When orthorhombic AgAuZn in Imm2 is calculated with r2SCAN, the 4d-projected electron count per Ag site in the occupied bands is 9.9, the occupied Ag 4d band centre relative to E_F is -5.05 eV, the 5d-projected electron count per Au site in the occupied bands is 9.8, the occupied Au 5d band centre relative to E_F is -4.79 eV, the 3d-projected electron count per Zn site in the occupied bands is 10 and the occupied Zn 3d band centre relative to E_F is -7.82 eV.